According to r²SCAN, NbZrP in Pnma has a Δ_SC of 0.030 meV, a London penetration depth λ_L of 71 nm, a coherence length in the superconducting state of 2000 nm, an electronic heat capacity coefficient renormalised by electron-phonon coupling of 4.3 mJ/(K² mol of formula units), a N(E_F) for both spins of 0.45 per eV per atom and an unscreened plasma energy ħω_pl of 3.3 eV.
According to PBEsol + spin-orbit coupling, Cu3Au-type ZnPt3 has a Δ_SC of 0.31 meV, a relative spread of the superconducting gap of 47 %, a London penetration depth λ_L of 48 nm, a coherence length in the superconducting state of 150 nm, an electronic heat capacity coefficient renormalised by electron-phonon coupling of 19 mJ/(K² mol of formula units) and a N(E_F) for both spins of 1.23 per eV per atom.
According to r²SCAN, B2 ZnY in Pm-3m has a Δ_SC of 0.21 meV, a relative spread of the superconducting gap of 56 %, a London penetration depth λ_L of 54 nm, a coherence length in the superconducting state of 290 nm, an electronic heat capacity coefficient renormalised by electron-phonon coupling of 6.7 mJ/(K² mol of formula units) and a N(E_F) for both spins of 0.92 per eV per atom.
According to PBEsol + spin-orbit coupling, GaPdHf in P-62c has a Δ_SC of 0.099 meV, a London penetration depth λ_L of 140 nm, a coherence length in the superconducting state of 330 nm, an electronic heat capacity coefficient renormalised by electron-phonon coupling of 4.0 mJ/(K² mol of formula units), a N(E_F) for both spins of 0.38 per eV per atom and an unscreened plasma energy ħω_pl of 1.8 eV.
At the r²SCAN level, Cu2PSe4 in I-42m shows a Δ_SC of 0.19 meV, a relative spread of the superconducting gap of 23 %, a London penetration depth λ_L of 100 nm, a coherence length in the superconducting state of 150 nm, an electronic heat capacity coefficient renormalised by electron-phonon coupling of 28 mJ/(K² mol of formula units) and a N(E_F) for both spins of 1.12 per eV per atom.
According to r²SCAN, Zr2Cd in I4/mmm has a Δ_SC of 0.47 meV, a relative spread of the superconducting gap of 82 %, a London penetration depth λ_L of 61 nm, a coherence length in the superconducting state of 110 nm, an electronic heat capacity coefficient renormalised by electron-phonon coupling of 11 mJ/(K² mol of formula units) and a N(E_F) for both spins of 0.90 per eV per atom.
At the r²SCAN level, ZnTi2N MAX phase shows a Δ_SC of 0.12 meV, a relative spread of the superconducting gap of 220 %, a London penetration depth λ_L of 65 nm, a coherence length in the superconducting state of 470 nm, an electronic heat capacity coefficient renormalised by electron-phonon coupling of 6.3 mJ/(K² mol of formula units) and a N(E_F) for both spins of 0.46 per eV per atom.
At the r²SCAN level, Ru5Si3 in Pbam shows a Δ_SC of 0.66 meV, a relative spread of the superconducting gap of 35 %, a London penetration depth λ_L of 83 nm, a coherence length in the superconducting state of 49 nm, an electronic heat capacity coefficient renormalised by electron-phonon coupling of 23 mJ/(K² mol of formula units) and a N(E_F) for both spins of 0.71 per eV per atom.
At the r²SCAN level, CoNb4Si in P4/mcc shows a Δ_SC of 0.97 meV, a relative spread of the superconducting gap of 33 %, a London penetration depth λ_L of 95 nm, a coherence length in the superconducting state of 27 nm, an electronic heat capacity coefficient renormalised by electron-phonon coupling of 23 mJ/(K² mol of formula units) and a N(E_F) for both spins of 0.94 per eV per atom.
According to r²SCAN, In3Pt2NiLa3 in P-62m has a Δ_SC of 0.78 meV, a relative spread of the superconducting gap of 16 %, a London penetration depth λ_L of 82 nm, a coherence length in the superconducting state of 43 nm, an electronic heat capacity coefficient renormalised by electron-phonon coupling of 43 mJ/(K² mol of formula units) and a N(E_F) for both spins of 1.09 per eV per atom.
At the r²SCAN level, Zr5Sn3N in P63/mcm shows a Δ_SC of 0.082 meV, a London penetration depth λ_L of 95 nm, a coherence length in the superconducting state of 550 nm, an electronic heat capacity coefficient renormalised by electron-phonon coupling of 16 mJ/(K² mol of formula units), a N(E_F) for both spins of 0.51 per eV per atom and an unscreened plasma energy ħω_pl of 2.5 eV.
At the PBEsol + spin-orbit coupling level, PbAl5Ba5 in P-6m2 shows a Δ_SC of 0.026 meV, a London penetration depth λ_L of 110 nm, a coherence length in the superconducting state of 2100 nm, an electronic heat capacity coefficient renormalised by electron-phonon coupling of 15 mJ/(K² mol of formula units), a N(E_F) for both spins of 0.41 per eV per atom and an unscreened plasma energy ħω_pl of 2.2 eV.
At the r²SCAN level, Pd16S7 in I-43m shows a Δ_SC of 0.27 meV, a relative spread of the superconducting gap of 28 %, a London penetration depth λ_L of 130 nm, a coherence length in the superconducting state of 90 nm, an electronic heat capacity coefficient renormalised by electron-phonon coupling of 57 mJ/(K² mol of formula units) and a N(E_F) for both spins of 0.66 per eV per atom.
According to PBEsol + spin-orbit coupling, Pt2Ta in Cmcm has a Δ_SC of 0.015 meV, a London penetration depth λ_L of 59 nm, a coherence length in the superconducting state of 4900 nm, an electronic heat capacity coefficient renormalised by electron-phonon coupling of 3.6 mJ/(K² mol of formula units), a N(E_F) for both spins of 0.37 per eV per atom and an unscreened plasma energy ħω_pl of 3.9 eV.
According to r²SCAN, Zr12InAl3 in P4/mmm has a Δ_SC of 0.11 meV, a London penetration depth λ_L of 69 nm, a coherence length in the superconducting state of 490 nm, an electronic heat capacity coefficient renormalised by electron-phonon coupling of 37 mJ/(K² mol of formula units), a N(E_F) for both spins of 0.68 per eV per atom and an unscreened plasma energy ħω_pl of 3.4 eV.